B19 IrMo (Pmma, #51) was studied in PET-OMat-S (machine-learned potential), where its cell volume V (4 atoms) equals 59.83 Å³.
coloradoite (mercury(II) telluride) was studied in DFT-r2SCAN, where its cell volume V equals 284.0 Å³ and its number of atoms in the cell equals 8.